DFT results

formula; method; barrier height for holes going from the film to the substrate [eV]; barrier height for electrons going from the substrate to the film [eV]
BP (110) (F4̄3m) with a GaP (110) (F4̄3m) overlayer; r2SCAN+rVV10 with HSE06 band edges; -0.42; -0.15